First-principles data

When Ba$_4$SrAu$_2$S$_7$O [Cm] is calculated with DFT (r2SCAN), the cell volume (Z = 2) is 795.9 Å³.

When Zr$_2$GaAl$_3$ [R-3m] is calculated with DFT-PBEsol, the unit cell volume (hexagonal axes) is 307.3 Å³ and the number of formula units Z is 3.